Simulation summary

| crystal | symmetry | case | method | remark | result |
|---|---|---|---|---|---|
| rock-salt SrS | Fm-3m, no. 225 | substitutional oxygen impurity at the sulfur site, in the growth that favours it most | r2SCAN+rVV10 with HSE06 band edges | - | ΔEf(q = +2) with the Fermi energy at the VBM 0.95 eV; ΔEf(q = +1) with the Fermi energy at the VBM 0.79 eV; ΔEf(q = 0) with the Fermi energy at the VBM 0.98 eV |
| trigonal Sc2In4O9 | P-3c1, no. 165 | scandium interstitial, in the growth that favours it most | r2SCAN with HSE06 band edges | further charges may be stable | ΔEf(q = +3) with the Fermi energy at the VBM -5.48 eV; ΔEf(q = +2) with the Fermi energy at the VBM -2.24 eV |
| tetragonal Cu2GaAlSe4 | I-42m, no. 121 | substitutional nitrogen impurity at the selenium site, in the growth that favours it most | r2SCAN with HSE06 band edges | further charges may be stable | ΔEf(q = 0) with the Fermi energy at the VBM 2.52 eV; ΔEf(q = -1) with the Fermi energy at the VBM 2.90 eV |
| CuPt-ordered GaAlAs2 | R3m | Ga on Al's site, in the growth that favours it most | r2SCAN with HSE06 band edges | - | ΔEf(q = 0) with the Fermi energy at the VBM -0.02 eV |
| 3R-MoSe2 | - | substitutional fluorine impurity at the selenium site, site 3a at 0 0 0.25, in the growth that favours it most | r2SCAN+rVV10 with HSE06 band edges | - | ΔEf(q = +1) with the Fermi energy at the VBM 0.76 eV; ΔEf(q = 0) with the Fermi energy at the VBM 1.53 eV; ΔEf(q = -1) with the Fermi energy at the VBM 2.81 eV |
| monoclinic Lu2Ti4O11 | C2/c, no. 15 | titanium-on-lutetium antisite defect, in the growth that favours it most | r2SCAN with HSE06 band edges | further charges may be stable | ΔEf(q = +1) with the Fermi energy at the VBM -2.91 eV; ΔEf(q = 0) with the Fermi energy at the VBM 0.91 eV; ΔEf(q = -1) with the Fermi energy at the VBM 4.97 eV; ΔEf(q = -2) with the Fermi energy at the VBM 9.26 eV |
| triclinic Ag10Si3S11 | P-1, no. 2 | missing silicon atom, site 2i at 0.19 0.18 0.06, in the growth that favours it most | r2SCAN with HSE06 band edges | - | ΔEf(q = +2) with the Fermi energy at the VBM 1.06 eV; ΔEf(q = +1) with the Fermi energy at the VBM 1.68 eV; ΔEf(q = 0) with the Fermi energy at the VBM 1.97 eV; ΔEf(q = -4) with the Fermi energy at the VBM 6.37 eV |
| tetragonal TiSnO4 | I41md, no. 109 | tin-on-titanium antisite defect, in the growth that favours it most | r2SCAN with HSE06 band edges | Its formation energy is below zero at every Fermi level, so either the crystal takes up this defect in bulk, or a competing phase that would limit it isn't listed | ΔEf(q = 0) with the Fermi energy at the VBM -0.20 eV |